Computed values

[r2SCAN] nickel disilicide/SiGe(001) Schottky junction: interface energy = 0.90 J/m²
[r2SCAN] pentatungsten trisilicide/H-terminated diamond(001) Schottky junction: interface energy = 2.26 J/m²
[r2SCAN] titanium monoboride/aluminum arsenide (001) Schottky junction: interface energy = 1.39 J/m²
[r2SCAN] HfNi2Ga/O-terminated diamond(110) Schottky junction: interface energy = -2.11 J/m²
[r2SCAN] trinickel silicide/silicon(110) Schottky junction, with segregated Er: interface energy = 0.13 J/m²
[r2SCAN] dimolybdenum boride/AlGaSb2(110) Schottky junction: interface energy = 1.54 J/m²
[r2SCAN] TaIr3/germanium(001) Schottky junction: interface energy = 1.14 J/m²
[r2SCAN] ScPd3/zinc telluride (110) Schottky junction: interface energy = 0.52 J/m²
[r2SCAN] antimony/CdZnTe2(001) Schottky junction: interface energy = 0.62 J/m²
[r2SCAN] VPd3/O-terminated diamond(110) Schottky junction: interface energy = -1.19 J/m²
[r2SCAN] yttrium monosilicide/silicon(110) Schottky junction: interface energy = 0.908 J/m²
[r2SCAN] Nb2AlC/c-BN(001) Schottky junction: interface energy = 2.65 J/m²
[r2SCAN] TaSi2 on InAlP2(001): interface energy = 1.39 J/m²
[r2SCAN] ZrIr2/β-Ga2O3(-201) Schottky junction: interface energy = 0.20 J/m²
[r2SCAN] Mo3Os on F-terminated diamond(110): interface energy = -1.34 J/m²
[r2SCAN] Hf3Rh5/beryllium telluride (001) Schottky junction: interface energy = 1.08 J/m²
[r2SCAN] Cr on 6H-SiC(0001): interface energy = 2.27 J/m²
[r2SCAN] Sc3Si5/zinc oxide (000-1) Schottky junction: interface energy = -4.00 J/m²
[r2SCAN] MoSi2 on AlGaAs2(110): interface energy = 1.82 J/m²
[r2SCAN] IrGa on β-Ga2O3(010): interface energy = 1.13 J/m²
[r2SCAN] Nb on GaP(001): interface energy = -0.56 J/m²
[r2SCAN] ZrPt3/InGaAs2(001) Schottky junction: interface energy = 1.09 J/m²
[r2SCAN] RhSb/3C-SiC(001) Schottky junction: interface energy = 1.41 J/m²
[r2SCAN] NiGa/AlGaN2(000-1) Schottky junction: interface energy = 1.77 J/m²
[r2SCAN] LaSe on AlGaN2(0001): interface energy = 1.22 J/m²
[r2SCAN] titanium monosilicide/silicon(111) Schottky junction, with segregated La: interface energy = 0.94 J/m²
[r2SCAN] TiRu on AlGaN2(0001): interface energy = 1.05 J/m²
[r2SCAN] TiTe on β-Ga2O3(001): interface energy = -2.08 J/m²
[r2SCAN] Ni3Sb on ZnTe(001): interface energy = 0.36 J/m²
[r2SCAN] Cr on InGaP2(110): interface energy = 1.29 J/m²
[r2SCAN] V3B2/4H-SiC(0001) Schottky junction: interface energy = 2.70 J/m²
[r2SCAN] Ti3Au/gallium arsenide (110) Schottky junction: interface energy = 0.05 J/m²